DFT results

DFT (r2SCAN) gives Ti8C7 [P4332] an average surface energy γ_avg of the Wulff particle of 1.96 J m⁻², a largest {hkl} Wulff area fraction of 100 %, an equilibrium morphology flatness of 1, an elongation of the Wulff polyhedron of 1 and a formation energy of a 5 nm nanoparticle of -0.795 eV/atom.
DFT (r2SCAN) predicts that HfZr7 [P-6m2] has an average surface energy γ_avg of the Wulff particle of 1.82 J m⁻², a largest {hkl} Wulff area fraction of 44 %, an equilibrium morphology flatness of 1, an elongation of the Wulff polyhedron of 1.07, a sphericity of the Wulff shape of 0.97 and a formation energy of a 5 nm nanoparticle of 0.340 eV/atom.
DFT (r2SCAN) gives C2 Hf2 La1 N2 Nb1 [No. 166] an average surface energy γ_avg of the Wulff particle of 1.38 J m⁻², an equilibrium morphology flatness of 1.08, an elongation of the Wulff polyhedron of 1, a sphericity of the Wulff shape of 0.86 and a formation energy of a 5 nm nanoparticle of -1.152 eV/atom.